Crystal	Symmetry	Functional	Result
Ca5AgO6	C2/m, monoclinic	r2SCAN meta-GGA	electron effective mass along b 49 m_0
C4H4F3LiO6S	P21/c, monoclinic	r2SCAN+rVV10	electron eff. mass (35° off the (100) normal) 4.9 m_0; electron effective mass along b 6.0 m_0; electron effective mass at 19° from [10−1] 8.8 m_0
AgGaO2	R3m, rhombohedral	r2SCAN meta-GGA	me* (∥ ab) 0.28 m_0; electron mass parallel to the c-axis 0.21 m_0
La4Te3S4	C2/m, monoclinic	r2SCAN+rVV10	effective mass of electrons in the [10−1] direction 0.21 m_0; effective mass of electrons in the [101] direction 3.1 m_0; electron effective mass along b 4.5 m_0
Fr3Cl2F	P-3m1, trigonal	r2SCAN+rVV10	me* (∥ ab) 0.35 m_0; electron mass parallel to the c-axis 0.36 m_0
Na3FeIn2O6	C2/m, monoclinic	r2SCAN+U	electron effective mass along b 0.78 m_0; electron effective mass me* along the a direction 0.90 m_0; electron effective mass perpendicular to the ab plane 2.5 m_0
KGa(CO3)2	R-3	r2SCAN meta-GGA	me* (∥ ab) 0.79 m_0; electron mass parallel to the c-axis 3.1 m_0
Y2PoS2	P-3m1, trigonal	r2SCAN+rVV10	me* (∥ ab) 0.52 m_0; electron mass parallel to the c-axis 0.82 m_0
Ba2Sr2As2O	I4/mmm, tetragonal	r2SCAN+rVV10	me* (∥ ab) 0.20 m_0; electron mass parallel to the c-axis 1.0 m_0
Nd2Cu2O2SeS	P4mm	r2SCAN meta-GGA	me* (∥ ab) 0.35 m_0; electron mass parallel to the c-axis 0.56 m_0
Ge5Si11	P1	r2SCAN meta-GGA	effective mass of electrons at an angle of 26° to the crystallographic a axis 0.28 m_0; me* at 47° from c 0.28 m_0; me* at 40° from b 0.29 m_0
LiDyTe2	P-3m1, trigonal	r2SCAN+rVV10	me* (∥ ab) 0.38 m_0; electron mass parallel to the c-axis 1.1 m_0
ScSbSe3	R3m, rhombohedral	r2SCAN+rVV10	me* (∥ ab) 0.88 m_0; electron mass parallel to the c-axis 0.89 m_0
KPu(AsO4)2	C2/m, monoclinic	r2SCAN meta-GGA	electron effective mass along b 11 m_0; electron effective mass me* along the a direction 35 m_0
C4H8ClN3O	P21/c	r2SCAN+rVV10	electron effective mass along b 1.9 m_0; me* at 16° from c 7.7 m_0; electron eff. mass (16° off the (100) normal) 40 m_0
K2CaI2Cl2	I4/mmm, tetragonal	r2SCAN+rVV10	me* (∥ ab) 0.37 m_0; electron mass parallel to the c-axis 0.39 m_0